Calculated properties

1. LaAu4 intermetallic (I4/mmm, no. 139): r2SCAN+rVV10 unit cell volume 213.4 Å³, number of atoms in the cell 10, volume per atom 21.34 Å³
2. GaTaMoO6 (P42nm): r2SCAN meta-GGA unit cell volume 195.5 Å³, number of atoms in the cell 18
3. Fe2MnGa intermetallic (Fm-3m, no. 225): PET-OMat (a learned potential that was trained on PBE), at its own relaxed structure and not DFT's (remark: in space group I4/mmm) volume of the unit cell (16 atoms) 193.3 Å³
4. Zr2NiAl3 intermetallic (R-3m, no. 166): r2SCAN+rVV10 unit cell volume (hexagonal axes, Z = 3) 296.6 Å³, volume per atom 16.48 Å³
5. AlGaNP (Pmn21, no. 31): MACE-MPA-0 (machine-learned potential) unit cell volume 124.7 Å³, number of atoms in the cell 8
6. Pd4Au3Bi2 intermetallic (C2/m, no. 12): r2SCAN meta-GGA volume of the unit cell (18 atoms) 328.1 Å³
7. SnCdAg2SeS3 (Cm, no. 8): HSE06+D3 volume of the conventional unit cell (Z = 2) 390.4 Å³
8. BaPbPtO3 (C2/m): r2SCAN meta-GGA conventional cell volume (24 atoms) 406.9 Å³, volume per atom 16.96 Å³
9. lithium germanide (LiGe) (Immm, no. 71): SCAN unit cell volume (8 atoms) 154.4 Å³
10. CaPd4Sn2 intermetallic (I4/mcm, no. 140): PET-OMat-S (machine-learned potential) volume of the conventional unit cell 564.1 Å³, number of formula units Z 4
11. scandium yttrium aluminum nitride (Sc3Y3AlN7) (Cm, no. 8): DFT (PBEsol) volume of the conventional unit cell 342.5 Å³, number of formula units Z 2
12. L12 Ir3Ta (Pm-3m, no. 221): optB88-vdW unit cell volume 60.80 Å³, number of atoms in the cell 4, volume per atom 15.20 Å³
13. 14H-SiC (P3m1): CHGNet 0.3.0 (machine-learned potential) unit cell volume 293.8 Å³, number of formula units Z 14
14. HgFI (P-4m2, no. 115): DFT-LDA cell volume (Z = 2) 148.0 Å³
15. indium gallium phosphide (InGaP2) (R-3m, no. 166): PET-OMat-S (machine-learned potential) unit cell volume (hexagonal axes) 572.6 Å³, number of formula units Z 6
16. rutile niobium dioxide: CHGNet 0.3.0 (machine-learned potential) cell volume V 73.48 Å³, number of atoms in the cell 6, volume per atom 12.25 Å³